{"compound": "Sc2InS4", "space_group": "Fd-3m", "method": "r2SCAN", "unscreened Drude plasma frequency ħω_p [eV]": 2.53, "ħω of the lowest plasmon [eV]": 18.11, "solar absorptance of an opaque sample [%]": 76, "fraction of daylight transmitted by a 10-nm-thick film [%]": 86, "mean imaginary part of the interband dielectric function from 800 to 2500 nm": 4.4}
{"compound": "BaAl2Si2", "space_group": "No. 139", "method": "r2SCAN", "unscreened Drude plasma frequency ħω_p [eV]": 2.93, "minimum unscreened plasma energy over polarizations [eV]": 2.73, "ħω of the lowest plasmon [eV]": 12.57, "solar absorptance of an opaque sample [%]": 57, "fraction of daylight transmitted by a 10-nm-thick film [%]": 25, "width of the hyperbolic region [eV]": 0.00}
{"compound": "CrAlSi", "space_group": "No. 43", "method": "r2SCAN", "unscreened Drude plasma frequency ħω_p [eV]": 2.71, "minimum unscreened plasma energy over polarizations [eV]": 2.64, "ħω of the lowest plasmon [eV]": 20.14, "solar absorptance of an opaque sample [%]": 54, "fraction of daylight transmitted by a 10-nm-thick film [%]": 30, "width of the hyperbolic region [eV]": 0.00}
{"compound": "MgZn4Ga2", "space_group": "No. 2", "method": "r2SCAN", "unscreened Drude plasma frequency ħω_p [eV]": 7.05, "minimum unscreened plasma energy over polarizations [eV]": 5.67, "ħω of the lowest plasmon [eV]": 13.06, "plasmonic quality factor −ε_1/ε_2 at 633 nm": 0.76, "solar absorptance of an opaque sample [%]": 22, "fraction of daylight transmitted by a 10-nm-thick film [%]": 9}
{"compound": "Ti3PdN", "space_group": "No. 140", "method": "r2SCAN", "unscreened Drude plasma frequency ħω_p [eV]": 2.48, "minimum unscreened plasma energy over polarizations [eV]": 1.95, "ħω of the lowest plasmon [eV]": 13.65, "solar absorptance of an opaque sample [%]": 46, "fraction of daylight transmitted by a 10-nm-thick film [%]": 25, "width of the hyperbolic region [eV]": 0.00}
{"compound": "ZrPdAl", "space_group": "No. 63", "method": "r2SCAN", "unscreened Drude plasma frequency ħω_p [eV]": 4.49, "minimum unscreened plasma energy over polarizations [eV]": 3.95, "ħω of the lowest plasmon [eV]": 15.19, "plasmonic quality factor −ε_1/ε_2 at 633 nm": 0.19, "solar absorptance of an opaque sample [%]": 42, "fraction of daylight transmitted by a 10-nm-thick film [%]": 29}
{"compound": "Hf3CuO", "space_group": "Cmcm", "method": "r2SCAN", "unscreened Drude plasma frequency ħω_p [eV]": 3.53, "minimum unscreened plasma energy over polarizations [eV]": 2.51, "ħω of the lowest plasmon [eV]": 15.14, "solar absorptance of an opaque sample [%]": 47, "fraction of daylight transmitted by a 10-nm-thick film [%]": 26, "width of the hyperbolic region [eV]": 0.00}
{"compound": "SmAuGe", "space_group": "No. 186", "method": "r2SCAN", "unscreened Drude plasma frequency ħω_p [eV]": 1.64, "minimum unscreened plasma energy over polarizations [eV]": 1.20, "ħω of the lowest plasmon [eV]": 14.06, "plasmonic quality factor −ε_1/ε_2 at 633 nm": 0.21, "solar absorptance of an opaque sample [%]": 44, "fraction of daylight transmitted by a 10-nm-thick film [%]": 20}